We ran DFT-r2SCAN on Ba$_8$IrAu$_2$ [C2/m, #12] and found that its stiffness coefficient c$_{11}$ is 23.2 GPa, its stiffness coefficient c$_{12}$ is 12.9 GPa, its stiffness coefficient c$_{13}$ is 10.8 GPa, its stiffness coefficient c$_{22}$ is 23.7 GPa, its stiffness coefficient c$_{23}$ is 12.6 GPa and its stiffness coefficient c$_{33}$ is 26.2 GPa.